Simulation summary

monoclinic La$_{12}$Ag$_{2}$AuZn$_{6}$Al$_{3}$ (C2/m); r2SCAN meta-GGA; volume of the conventional unit cell (48 atoms) 1301 Å³; volume per atom 27.10 Å³